Calculated properties

Formula, Symmetry, System, Method, Result
(010) S-phase Al₂CuMg surface, -, Mg termination above 2 Al, r2SCAN, outward relaxation of surface Mg atoms relative to the slab center -0.12 angstrom
NpLiF₆, C2/m, -, r2SCAN+U, average QTAIM atomic volume of Li 3.0 Å³; average QTAIM atomic volume of Np 15.3 Å³; average QTAIM atomic volume of F 16.4 Å³
MgTiPd14, P4/mmm, "neutral O interstitial, 32-atom cell, from the pure elements", r2SCAN, defect formation enthalpy ΔH_f -0.79 eV
C15 Pt₂Yb, -, -, r2SCAN, formation energy from the elements -1.12 eV per atom